Calculated properties

GaAgAu2 [P2_1/c, No. 14] | DFT (r2SCAN) | nearest neighbours (Au–Ga) 2.62 Å | nearest neighbours (Ag–Ga) 2.76 Å
SnPtSr [C2/m, No. 12] | DFT (r2SCAN) | theoretical band gap with spin-orbit coupling 0.00 eV
Ga2CuAsS2 [I-4m2, No. 119], Co replacing Cu (CoCu), in the growth that favours it most | r2SCAN with HSE06 band edges (remark: further charges may be stable) | formation energy with Fermi level at valence band top (charge +1) -0.68 eV | formation energy with Fermi level at valence band top (charge 0) 0.17 eV
Co3HfSc2 [P4/mmm, No. 123] | DFT (r2SCAN) | mean Bader basin volume (Sc) 10.8 Å³ | mean Bader basin volume (Hf) 13.9 Å³ | mean Bader basin volume (Co) 19.4 Å³